Compound	Symmetry	Functional	Result
Pb2CdBr6	P-3	r²SCAN+rVV10	first-neighbor distance r(Cd–Br) 2.79 Å; first-neighbor distance r(Pb–Br) 2.99 Å
intermetallic Ti4Ni3Rh	R-3m, no. 166	r2SCAN	first-neighbor distance r(Ti–Ni) 2.52 Å; first-neighbor distance r(Ti–Rh) 2.65 Å
lithium strontium titanium fluoride (LiSrTiF6)	Cc, no. 9	r²SCAN+U	first-neighbor distance r(Ti–F) 1.94 Å; first-neighbor distance r(Li–F) 2.00 Å; first-neighbor distance r(Sr–F) 2.42 Å
cobalt tantalum telluride (CoTaTe3)	P21/m, no. 11	r²SCAN+rVV10	first-neighbor distance r(Co–Te) 2.56 Å; first-neighbor distance r(Ta–Te) 2.73 Å
TmSnGe	Cmcm	r2SCAN	shortest Ge–Ge distance 2.63 Å; shortest Sn–Sn distance 2.92 Å; first-neighbor distance r(Tm–Ge) 2.99 Å
LiEu(SO4)2	P-4n2	r2SCAN	first-neighbor distance r(S–O) 1.47 Å; first-neighbor distance r(Li–O) 1.88 Å; first-neighbor distance r(Eu–O) 2.42 Å
trirutile Al2TeO6	-	r2SCAN	first-neighbor distance r(Al–O) 1.89 Å; first-neighbor distance r(Te–O) 1.92 Å
ordered LaRhGe0.5Si0.5	P4mm, no. 99	r2SCAN	first-neighbor distance r(Rh–Si) 2.44 Å; first-neighbor distance r(Rh–Ge) 2.54 Å; first-neighbor distance r(La–Ge) 3.10 Å; first-neighbor distance r(La–Rh) 3.11 Å